Q: What does revPBE give for ZnSc2S4 in Fd-3m?
A: The unit-cell volume (56 atoms) is 1200 Å³ and the volume per atom is 21.42 Å³.

Task: estimate the GGA-PBEsol result for VNbCN in P3m1.
Answer: unit-cell volume (Z = 1) 38.59 Å³ and volume per atom 9.646 Å³

Task: estimate the r²SCAN result for Ti3MoN4 in I-43m.
Answer: unit-cell volume 617.6 Å³ and number of formula units Z 8

Q: What does r2SCAN+U give for Ni2Te3O8 in C2/c?
A: The unit-cell volume is 740.0 Å³ and the number of formula units Z is 4.